First-principles data

compound	symmetry	theory	conventional cell volume (Z = 4) [Å³]
CuS2Y	I-42d, tetragonal	PET-MAD-S 1.6 (machine-learned potential)	369.0